Computed values

HSE06 with spin–orbit coupling run on orthorhombic Bi2SiO5 (space group Cmc21, #36), free carriers (electrons) finished: Seebeck coefficient S at T = 300 K and doping concentration 1e+18 cm⁻³ = -485 uV/K, Seebeck coefficient S at T = 300 K and doping concentration 1e+19 cm⁻³ = -289 uV/K, Seebeck coefficient S at T = 300 K and doping concentration 1e+20 cm⁻³ = -112 uV/K, Seebeck coefficient S at T = 300 K and doping concentration 1e+21 cm⁻³ = -17 uV/K
r2SCAN run on Pd2AuGa (space group P4/mmm) finished: D(E_F) with spin-orbit interaction = 0.14 per eV per atom